Computed values

At the r2SCAN level, ScCuSi (P6₃mc) shows an electron occupation of the 3d subshell per scandium atom of 2.0, a barycentre of the filled part of the Sc 3d band referenced to the Fermi energy of -2.64 eV, an electron occupation of the 3d subshell per copper atom of 9.7, a barycentre of the filled part of the Cu 3d band referenced to the Fermi energy of -3.98 eV, an electron occupation of the 3p subshell per silicon atom of 3.5 and a barycentre of the filled part of the Si 3p band referenced to the Fermi energy of -3.24 eV.
At the r2SCAN level, PbGaTeO6 (P-31c) shows an electron occupation of the 4p subshell per gallium atom of 0.7, a barycentre of the filled part of the Ga 4p band referenced to the Fermi energy of -4.80 eV, an electron occupation of the 5s subshell per tellurium atom of 0.7, a barycentre of the filled part of the Te 5s band referenced to the Fermi energy of -10.46 eV, an electron occupation of the 5p subshell per tellurium atom of 1.3 and a barycentre of the filled part of the Te 5p band referenced to the Fermi energy of -6.18 eV.
At the r2SCAN+rVV10 level, NpCl₆ (R3̄) shows an electron occupation of the 6d subshell per neptunium atom of 2.6, an electron occupation of the 5f subshell per neptunium atom of 3.8, an occupied Np 5f band center relative to the valence band maximum of -0.93 eV, an electron occupation of the 3p subshell per chlorine atom of 5.1 and an occupied Cl 3p band center relative to the valence band maximum of -1.33 eV.
According to r2SCAN+rVV10, Rb₂RaO₂ (P2₁/c) has an electron occupation of the 4p subshell per rubidium atom of 6.0, an occupied Rb 4p band center relative to the valence band maximum of -11.04 eV, an electron occupation of the 2p subshell per oxygen atom of 5.4 and an occupied O 2p band center relative to the valence band maximum of -0.82 eV.
According to r2SCAN+rVV10, Ba₅GeBi₂ (Pnma) has an electron occupation of the 5p subshell per barium atom of 6.0, an occupied Ba 5p band center relative to the valence band maximum of -13.70 eV, an electron occupation of the 4s subshell per germanium atom of 1.7, an occupied Ge 4s band center relative to the valence band maximum of -6.74 eV, an electron occupation of the 4p subshell per germanium atom of 4.3 and an occupied Ge 4p band center relative to the valence band maximum of -0.51 eV.
According to r2SCAN, Sr₂Ga₃Al₄Sn (P4̄m2) has an electron occupation of the 4s subshell per gallium atom of 1.1, a barycentre of the filled part of the Ga 4s band referenced to the Fermi energy of -6.78 eV, an electron occupation of the 4p subshell per gallium atom of 2.6, a barycentre of the filled part of the Ga 4p band referenced to the Fermi energy of -3.14 eV, an electron occupation of the 3p subshell per aluminum atom of 2.2 and a barycentre of the filled part of the Al 3p band referenced to the Fermi energy of -3.73 eV.
According to r2SCAN+U, RbGdNiO₃ (Cmcm) has an electron occupation of the 3d subshell per nickel atom of 8.2, an occupied Ni 3d band center relative to the valence band maximum of -3.58 eV, an electron occupation of the 2p subshell per oxygen atom of 5.1 and an occupied O 2p band center relative to the valence band maximum of -2.15 eV.
According to r2SCAN, Ta₄W₃Pd (Pmmm) has an electron occupation of the 5d subshell per tantalum atom of 3.9, a barycentre of the filled part of the Ta 5d band referenced to the Fermi energy of -2.50 eV, an electron occupation of the 5d subshell per tungsten atom of 5.1, a barycentre of the filled part of the W 5d band referenced to the Fermi energy of -2.25 eV, an electron occupation of the 4d subshell per palladium atom of 9.1 and a barycentre of the filled part of the Pd 4d band referenced to the Fermi energy of -4.30 eV.
At the r2SCAN+U level, Ag2BiCuF8 (P-1) shows an electron occupation of the 3d subshell per copper atom of 9.1, a barycentre of the filled part of the Cu 3d band referenced to the Fermi energy of -4.00 eV, an electron occupation of the 2p subshell per fluorine atom of 5.7 and a barycentre of the filled part of the F 2p band referenced to the Fermi energy of -3.92 eV.
At the r2SCAN level, Ce₃PN₅ (I4/mcm) shows an electron occupation of the 2p subshell per nitrogen atom of 4.0 and an occupied N 2p band center relative to the valence band maximum of -3.68 eV.
According to r2SCAN, Sc₂AgGa₂ (C2/m) has an electron occupation of the 4p subshell per gallium atom of 2.7 and a barycentre of the filled part of the Ga 4p band referenced to the Fermi energy of -2.37 eV.
At the r2SCAN level, VFeNiAl (F4̄3m) shows an electron occupation of the 3p subshell per aluminum atom of 2.7 and a barycentre of the filled part of the Al 3p band referenced to the Fermi energy of -3.60 eV.
According to r2SCAN+U, Ag3CrCl2F6 (C2/m) has an electron occupation of the 4d subshell per silver atom of 9.7, a barycentre of the filled part of the Ag 4d band referenced to the Fermi energy of -2.30 eV, an electron occupation of the 3d subshell per chromium atom of 3.7, a barycentre of the filled part of the Cr 3d band referenced to the Fermi energy of -3.06 eV, an electron occupation of the 3p subshell per chlorine atom of 5.4 and a barycentre of the filled part of the Cl 3p band referenced to the Fermi energy of -3.02 eV.
At the r2SCAN+rVV10 level, TlGdP₂Se₆ (P2₁) shows an electron occupation of the 3p subshell per phosphorus atom of 3.0, an electron occupation of the 4p subshell per selenium atom of 4.4 and an occupied Se 4p band center relative to the valence band maximum of -2.54 eV.
According to r2SCAN+U, Cs₂RbPuF₆ (Fm3̄m) has an electron occupation of the 5f subshell per plutonium atom of 5.2, an occupied Pu 5f band center relative to the valence band maximum of -0.36 eV, an electron occupation of the 2p subshell per fluorine atom of 5.6 and an occupied F 2p band center relative to the valence band maximum of -5.16 eV.
According to r2SCAN+rVV10, BaSnSiSe₄ (P2₁/m) has an electron occupation of the 4p subshell per selenium atom of 4.8 and an occupied Se 4p band center relative to the valence band maximum of -2.17 eV.
According to r2SCAN, ordered Rb₀.₅K₁.₅CdSn (Pm) has an electron occupation of the 4p subshell per rubidium atom of 6.0, an occupied Rb 4p band center relative to the valence band maximum of -12.53 eV, an electron occupation of the 3p subshell per potassium atom of 6.0, an occupied K 3p band center relative to the valence band maximum of -15.39 eV, an electron occupation of the 4d subshell per cadmium atom of 10 and an occupied Cd 4d band center relative to the valence band maximum of -8.99 eV.
At the r2SCAN level, TiNb4Mn5 (P4/mmm) shows an electron occupation of the 3d subshell per titanium atom of 2.9, a barycentre of the filled part of the Ti 3d band referenced to the Fermi energy of -1.63 eV, an electron occupation of the 4d subshell per niobium atom of 4.3, a barycentre of the filled part of the Nb 4d band referenced to the Fermi energy of -2.59 eV, an electron occupation of the 3d subshell per manganese atom of 6.0 and a barycentre of the filled part of the Mn 3d band referenced to the Fermi energy of -1.59 eV.
At the r2SCAN level, ordered YIr₂Ge₁.₅Si₀.₅ (P4̄m2) shows an electron occupation of the 4d subshell per yttrium atom of 2.0, a barycentre of the filled part of the Y 4d band referenced to the Fermi energy of -2.84 eV, an electron occupation of the 5d subshell per iridium atom of 8.1, a barycentre of the filled part of the Ir 5d band referenced to the Fermi energy of -3.22 eV, an electron occupation of the 4s subshell per germanium atom of 1.3 and a barycentre of the filled part of the Ge 4s band referenced to the Fermi energy of -9.82 eV.
At the r2SCAN level, Ti₂NiRu (P4/mmm) shows an electron occupation of the 3d subshell per titanium atom of 2.9, a barycentre of the filled part of the Ti 3d band referenced to the Fermi energy of -2.45 eV, an electron occupation of the 3d subshell per nickel atom of 8.7, a barycentre of the filled part of the Ni 3d band referenced to the Fermi energy of -2.67 eV, an electron occupation of the 4d subshell per ruthenium atom of 7.4 and a barycentre of the filled part of the Ru 4d band referenced to the Fermi energy of -3.10 eV.
According to r2SCAN, BaOsO3 (Pm-3m) has an electron occupation of the 5p subshell per barium atom of 5.9, a barycentre of the filled part of the Ba 5p band referenced to the Fermi energy of -12.77 eV, an electron occupation of the 5d subshell per osmium atom of 5.7, a barycentre of the filled part of the Os 5d band referenced to the Fermi energy of -4.24 eV, an electron occupation of the 2p subshell per oxygen atom of 5.0 and a barycentre of the filled part of the O 2p band referenced to the Fermi energy of -5.11 eV.
At the r2SCAN+rVV10 level, VTe2 (C2/m) shows an electron occupation of the 3d subshell per vanadium atom of 3.9, a barycentre of the filled part of the V 3d band referenced to the Fermi energy of -1.81 eV, an electron occupation of the 5s subshell per tellurium atom of 1.9, a barycentre of the filled part of the Te 5s band referenced to the Fermi energy of -11.17 eV, an electron occupation of the 5p subshell per tellurium atom of 4.3 and a barycentre of the filled part of the Te 5p band referenced to the Fermi energy of -2.82 eV.
According to r2SCAN, DyZnGa (P6₃/mmc) has an electron occupation of the 4p subshell per gallium atom of 2.9 and a barycentre of the filled part of the Ga 4p band referenced to the Fermi energy of -2.18 eV.
At the r2SCAN+rVV10 level, Cs₂PtBr₂F₄ (I4/mmm) shows an electron occupation of the 2p subshell per fluorine atom of 5.6 and an occupied F 2p band center relative to the valence band maximum of -3.50 eV.
At the r2SCAN level, Ti₆As₂O (C2/m) shows an electron occupation of the 2p subshell per oxygen atom of 4.9 and a barycentre of the filled part of the O 2p band referenced to the Fermi energy of -7.51 eV.
According to r2SCAN, Li₃Mg₅GeSb₃ (R3m) has an electron occupation of the 4s subshell per germanium atom of 1.7, an occupied Ge 4s band center relative to the valence band maximum of -8.15 eV, an electron occupation of the 4p subshell per germanium atom of 4.6, an occupied Ge 4p band center relative to the valence band maximum of -1.80 eV, an electron occupation of the 5s subshell per antimony atom of 1.7 and an occupied Sb 5s band center relative to the valence band maximum of -9.13 eV.
According to r2SCAN, Am₂Ti₂O₇ (Cmc2₁) has an electron occupation of the 2p subshell per oxygen atom of 4.8 and an occupied O 2p band center relative to the valence band maximum of -4.25 eV.
According to r2SCAN+rVV10, Tl₂PdBr₃F (Amm2) has an electron occupation of the 4p subshell per bromine atom of 5.3, an occupied Br 4p band center relative to the valence band maximum of -2.54 eV, an electron occupation of the 2p subshell per fluorine atom of 5.6 and an occupied F 2p band center relative to the valence band maximum of -4.40 eV.
At the r2SCAN level, Pd₆AgZn₂ (Fmmm) shows an electron occupation of the 4d subshell per palladium atom of 9.5, a barycentre of the filled part of the Pd 4d band referenced to the Fermi energy of -2.35 eV, an electron occupation of the 4d subshell per silver atom of 9.8, a barycentre of the filled part of the Ag 4d band referenced to the Fermi energy of -4.54 eV, an electron occupation of the 3d subshell per zinc atom of 10 and a barycentre of the filled part of the Zn 3d band referenced to the Fermi energy of -6.98 eV.
At the r2SCAN+rVV10 level, Ag₄HfTe₄ (I4̄2m) shows an electron occupation of the 5p subshell per tellurium atom of 4.6 and an occupied Te 5p band center relative to the valence band maximum of -2.55 eV.
At the r2SCAN level, LaMnSi₂ (Pnma) shows an electron occupation of the 3p subshell per silicon atom of 3.0 and a barycentre of the filled part of the Si 3p band referenced to the Fermi energy of -3.32 eV.
According to r2SCAN, Rb3LiCr2O8 (P-3m1) has an electron occupation of the 4p subshell per rubidium atom of 6.0, an occupied Rb 4p band center relative to the valence band maximum of -8.20 eV, an electron occupation of the 3d subshell per chromium atom of 3.9, an occupied Cr 3d band center relative to the valence band maximum of -3.28 eV, an electron occupation of the 2p subshell per oxygen atom of 4.8 and an occupied O 2p band center relative to the valence band maximum of -1.69 eV.